Simulation summary

| compound | space group | functional | remark | result |
|---|---|---|---|---|
| InAlSb2 | P-4m2 | r2SCAN with spin–orbit coupling | The undoped crystal's own electrons and holes change the coefficient by 10 μV/K or more up to 10¹⁸ per cm³ at 900 K, and the second set's often at heavier doping and lower temperature too. Those values hang on the gap, and on giving electrons and holes the same relaxation time. r2SCAN usually makes a gap too narrow. HSE06 gives these bands a gap of 1.02 eV | Seebeck coefficient α at 600 K without doping -324 uV/K; Seebeck coefficient α at 900 K without doping -230 uV/K |
| Cs2GeTe4 (101) | Pnma | r2SCAN | - | surface energy σ 0.15 J m⁻² |